First-principles data

Compound, Symmetry, Method, Unit cell volume (Z = 2) [Å³]
Ni2PdO4, Cmmm, HISS, 147.5